Bi2TeS2 (#160) / r²SCAN+rVV10 and r²SCAN / frequency of the strongest IR mode: 91 cm⁻¹ / band strength A of the most intense IR absorption: 2632 km/mol / sum of infrared (IR) band intensities: 4141 km/mol / frequency of the highest polar LO mode: 245 cm⁻¹